Calculations on CaLa₃Mn₄O₁₀ (space group No. 7) with r²SCAN+U yield an average QTAIM atomic volume of Ca of 12.3 Å3, an average QTAIM atomic volume of La of 18.6 Å3, an average QTAIM atomic volume of Mn of 10.5 Å3 and an average QTAIM atomic volume of O of 14.1 Å3.

With r²SCAN, we obtain for CoPdPt₃ (space group No. 12) an average QTAIM atomic volume of Co of 10.3 Å3, an average QTAIM atomic volume of Pd of 14.6 Å3 and an average QTAIM atomic volume of Pt of 16.0 Å3.

With r²SCAN, we obtain for Y₁₀FeAl₃ (space group No. 194) an average QTAIM atomic volume of Y of 23.2 Å3, an average QTAIM atomic volume of Fe of 34.2 Å3 and an average QTAIM atomic volume of Al of 36.2 Å3.

With r²SCAN+rVV10, we obtain for K₂CePaSe₄ (space group No. 10) an average QTAIM atomic volume of K of 21.4 Å3, an average QTAIM atomic volume of Ce of 21.8 Å3, an average QTAIM atomic volume of Pa of 23.2 Å3 and an average QTAIM atomic volume of Se of 38.8 Å3.

Calculations on La4Ir3 (space group C2/m) with r²SCAN yield an average QTAIM atomic volume of La of 26.0 Å3 and an average QTAIM atomic volume of Ir of 32.3 Å3.

With r²SCAN+U, we obtain for MgFeTi₄O₁₀ (space group No. 38) an average QTAIM atomic volume of Mg of 4.7 Å3, an average QTAIM atomic volume of Fe of 10.1 Å3, an average QTAIM atomic volume of Ti of 7.0 Å3 and an average QTAIM atomic volume of O of 14.1 Å3.

With r²SCAN+rVV10, we obtain for K₂C₆O₄Br₂·2H₂O (space group No. 14) an average QTAIM atomic volume of K of 19.7 Å3, an average QTAIM atomic volume of H of 1.8 Å3, an average QTAIM atomic volume of C of 7.9 Å3, an average QTAIM atomic volume of O of 17.0 Å3 and an average QTAIM atomic volume of Br of 30.9 Å3.

Calculations on queitite (Pb₄Zn₂Si₃O₁₁(SO₄)) with r²SCAN yield an average QTAIM atomic volume of Pb of 22.6 Å3, an average QTAIM atomic volume of Zn of 11.0 Å3, an average QTAIM atomic volume of Si of 2.8 Å3, an average QTAIM atomic volume of S of 3.5 Å3 and an average QTAIM atomic volume of O of 15.6 Å3.

With r²SCAN, we obtain for LiNbO₃ (space group No. 160) an average QTAIM atomic volume of Li of 4.0 Å3, an average QTAIM atomic volume of Nb of 9.2 Å3 and an average QTAIM atomic volume of O of 16.2 Å3.

Calculations on ordered BaBr₀.₅Cl₁.₅ (space group No. 115) with r²SCAN+rVV10 yield an average QTAIM atomic volume of Ba of 26.8 Å3, an average QTAIM atomic volume of Br of 38.2 Å3 and an average QTAIM atomic volume of Cl of 33.7 Å3.

With r²SCAN, we obtain for Sr₈Si₁₁ (space group No. 44) an average QTAIM atomic volume of Sr of 20.6 Å3 and an average QTAIM atomic volume of Si of 29.5 Å3.

With r²SCAN, we obtain for HfZrP (space group No. 62) an average QTAIM atomic volume of Hf of 17.2 Å3, an average QTAIM atomic volume of Zr of 16.4 Å3 and an average QTAIM atomic volume of P of 21.6 Å3.